First-principles data

Task: estimate the r2SCAN result for AgCu2SbS4 [I-42m].
Answer: cell volume (16 atoms) 333.0 Å³ and volume per atom 20.81 Å³

Q: What does PBE give for Te8 W1 Zr1 [P422, tetragonal]?
A: The cell volume is 306.9 Å³ and the number of atoms in the cell is 10.

Q: What does PBEsol give for Al3 Nb4 [P6/mmm, hexagonal]?
A: The cell volume (Z = 1) is 115.2 Å³.

Q: What does PBEsol give for PtTe [R-3m]?
A: The cell volume (hexagonal axes, 12 atoms) is 269.6 Å³ and the volume per atom is 22.47 Å³.